| Compound | Space group | Functional | Remark | Result |
|---|---|---|---|---|
| monoclinic Rb2Pa2USe6 | C2/m, no. 12 | r2SCAN+rVV10 | - | total magnetic moment per formula unit 6.00 μB |
| MgGa2O4 | P-3m1 | r2SCAN+rVV10 | - | total spin moment per formula unit 0.00 μB |
| orthorhombic CsKNiCl5 | Imm2, no. 44 | PBEsol | another spin order may be lower | total magnetic moment 1.00 μB per formula unit |
| hexagonal Lu5Si3 | P63/mcm, no. 193 | r2SCAN | - | total spin moment 0.00 μB per formula unit |